DFT results

Crystal  Case  Functional  Remark  Refractive index  Birefringence  experiment
sillenite-type Bi$_{12}$GeO$_{20}$  using r2SCAN+D4 cell and atomic positions  r2SCAN meta-GGA  of the electrons alone, at long wavelengths  2.40  0.000  refractive index = 2.54 (single crystal, at 660 nm)